compound, space group, method, remark, result
Y₂NiPtSb₂, "P4̄m2, No. 115", SevenNet-l3i5 (machine-learned potential), -, cell volume V 137.2 Å³; number of formula units Z 1
CaYCuAs₂, "R3m, No. 160", DFT-r2SCAN, -, cell volume V (hexagonal axes) 656.1 Å³; number of formula units Z 6
RbTl2NbO4, Imm2, r2SCAN+rVV10, -, cell volume V 349.6 Å³; number of atoms in the cell 16; volume per atom 21.85 Å³
GdIn3O6, P21/c, DFT-r2SCAN, -, cell volume V 1054 Å³; number of formula units Z 8
SiSn, P63mc, DFT-PBE, -, cell volume V 111.2 Å³; number of atoms in the cell 4
magnesium difluoride, "P4₂/m, No. 84", DFT-PBE, -, cell volume V 314.8 Å³; number of formula units Z 6
TbFe₄C₄, "P4₂/nmc, No. 137", DFT-PBE, -, cell volume V (18 atoms) 163.8 Å³
Au₂HgSiS₃Te, "Cm, No. 8", mBEEF, -, cell volume V (Z = 2) 427.4 Å³; volume per atom 26.71 Å³
SbTaS₄, "Cm, No. 8", PBE+D3(BJ), -, cell volume V 256.8 Å³; number of formula units Z 2
YCoSb₂, "P4/nmm, No. 129", DFT-r2SCAN, -, cell volume V (Z = 2) 178.2 Å³
Y₅GaAl₂, "I4/mcm, No. 140", DFT-r2SCAN, -, cell volume V 856.0 Å³; number of formula units Z 4; volume per atom 26.75 Å³
HfWMoC2, R3m, DFT-PBEsol, -, cell volume V (hexagonal axes) 185.9 Å³; number of formula units Z 3; volume per atom 12.39 Å³
Gd₂Cr₃S₁₂, "P1̄, No. 2", DFT-r2SCAN, -, cell volume V 355.6 Å³; number of formula units Z 1
Hf₂ZrTiS₈, "Pm, No. 6", HSE06+D3, -, cell volume V 266.7 Å³; number of formula units Z 1
C₂₀H₁₂AgN₃O₃, "P1̄, No. 2", r2SCAN+rVV10, -, cell volume V (Z = 2) 827.6 Å³
Rh₄AlGaSi₄, "C2/m, No. 12", DFT-r2SCAN, -, cell volume V (20 atoms) 289.4 Å³
Cu₂GaInO₄, "P3̄m1, No. 164", DFT-PBE, -, cell volume V 102.8 Å³; number of formula units Z 1; volume per atom 12.85 Å³
Mo₂GaC, "R3m, No. 160", r2SCAN+rVV10, -, cell volume V (hexagonal axes) 156.9 Å³; number of atoms in the cell 12; volume per atom 13.08 Å³
BaZrPt, P4/nmm, DFT-r2SCAN, -, cell volume V 172.9 Å³; number of formula units Z 2; volume per atom 28.82 Å³
GaAlP₂, "P2/m, No. 10", DFT-PBEsol, -, cell volume V 164.9 Å³; number of formula units Z 2
beta-Fe₂PO₅, "I4₁/amd, No. 141", SCAN+rVV10, not the ground state, cell volume V 354.2 Å³; number of formula units Z 4
C₄H₈Cl₂N₈Zn, "P2₁/c, No. 14", PET-OMat-S+D3(BJ) (machine-learned potential), -, cell volume V (92 atoms) 1081 Å³; volume per atom 11.75 Å³
RbPO3, P21/c, MACE-MPA-0 (machine-learned potential), -, cell volume V (Z = 4) 354.8 Å³
YRhTiO₅, "P4/nmm, No. 129", DFT-r2SCAN, -, cell volume V 195.0 Å³; number of formula units Z 2
Cs4In4PoTe3, I4mm, DFT-PBEsol, -, cell volume V 1009 Å³; number of atoms in the cell 24
VFe2Si, Fm-3m, SCAN, -, cell volume V (16 atoms) 172.8 Å³
La₂CuBiS₅, "Ima2, No. 46", DFT-PBEsol, -, cell volume V 752.7 Å³; number of atoms in the cell 36; volume per atom 20.91 Å³
WIrO₄, "Cmmm, No. 65", MACE-MPA-0 (machine-learned potential), doubtful: it relaxed to a cell whose proportions differ from the given one's by over 8%, cell volume V 140.1 Å³; number of atoms in the cell 12
Sc2AuGa3, P3m1, r2SCAN+rVV10, -, cell volume V 108.4 Å³; number of formula units Z 1; volume per atom 18.07 Å³
Mg₄VO₅, "I4/m, No. 87", DFT-HSE06, not the ground state, cell volume V 189.1 Å³; number of formula units Z 2
Sc₂ZrTiCo₄, "P4/mmm, No. 123", DFT-r2SCAN, doubtful, cell volume V 121.5 Å³; number of formula units Z 1; volume per atom 15.18 Å³
La₂Pt, "I4/mcm, No. 140", DFT-PBEsol, -, cell volume V 334.9 Å³; number of formula units Z 4; volume per atom 27.91 Å³